ordered BaSe₀.₂₅Te₀.₇₅ (Pmmm, no. 47), under biaxial strain of -2.4% in the (001) plane by DFT-LDA → strain-induced change in total energy 10.84 meV/atom, mean in-plane normal stress in the tension-positive convention -1.814 GPa
InNb(PO₄)₂(SO₄) (Cc, no. 9) by r²SCAN → computed band-gap energy 3.20 eV